Computed values

Calculations on tetragonal O9Sr3Ti2Zr (space group P4/mmm, #123) with PBE yield a cell volume V of 196.0 Å³ and a number of formula units Z of 1.